DFT results

Calculations on Y2Pd3Ga4Al (space group P-4m2) with r2SCAN yield a states at the Fermi level of 0.51 per eV per atom.
Calculations on Ce2Fe17H3 (space group R-3m, rhombohedral) with r2SCAN yield a states at the Fermi level of 0.66 per eV per atom.
Calculations on Cu4CrSe4 (space group I-42m, tetragonal) with r2SCAN yield a states at the Fermi level of 0.32 per eV per atom.
Calculations on La2Au3ZnGe4 (space group P-4m2) with r2SCAN yield a states at the Fermi level of 0.29 per eV per atom.
Calculations on La2ZrNi9 (space group R-3m, rhombohedral) with r2SCAN yield a states at the Fermi level of 0.75 per eV per atom.
With r2SCAN, we obtain for ZrCr3 (space group R-3m, rhombohedral) a states at the Fermi level of 0.54 per eV per atom.
Calculations on Hf2Al6Si (space group C2/m, monoclinic) with r2SCAN yield a states at the Fermi level of 0.41 per eV per atom.
With r2SCAN+rVV10, we obtain for Cs3Bi2 (space group C2/c, monoclinic) a states at the Fermi level of 0.59 per eV per atom.